Calculated properties

crystal  case  method  remark  result
aluminum nitride  diffusion of interstitial Ga, wurtzite, q = +3  RPA+ on HSE06's orbitals  this method missed its lab check  migration barrier (within the (0 0 1) plane) 1.55 eV
GaAs  S migration by the vacancy mechanism, zinc-blende, on As's site, paired with a vacancy of As, charge +2  RPA+ on HSE06's orbitals  The guest and the vacancy have formal charges of one sign, so they may repel, and be kept together only by the definition; The program warned of gap_may_close; this method missed its lab check  migration barrier (in all three dimensions) 2.33 eV